DFT results

| compound | symmetry | case | method | tensile surface stress τ averaged over in-plane directions [N/m] |
|---|---|---|---|---|
| Bi₄Te₅Se (100) surface | #12 | terminated by a half-occupied layer of TeSe over Bi | r2SCAN+rVV10 | 0.0 |
| EuTl3 | Pm-3m | (110) surface, ending in half a plane of Tl over EuTl | r²SCAN | 0.5 |
| ZrLa₂S₅ (001) surface | #62 | terminated by 3 S over S, Zr, La₂S, La₂S, Zr, S, 3 S and 2 S | r²SCAN | 1.9 |
| Rh₃LaSi₂ (10-10) surface | #191 | terminated by a half-occupied layer of LaRh over Si | r²SCAN | 2.9 |
| Y2Fe2B2C | C2/m | (001) surface, ending in Y over B | r²SCAN | 0.7 |
| Cr₂Ba₃S₆ (11-20) surface | #167 | terminated by 2 Ba over 2 S | r²SCAN | 0.9 |
| Nb₅Ta (010) surface | #65 | terminated by 2 Nb over TaNb | r²SCAN | 1.2 |
| ScNdSb (103) surface | #139 | terminated by a half-occupied layer of Sc over Sb | r2SCAN+rVV10 | 1.2 |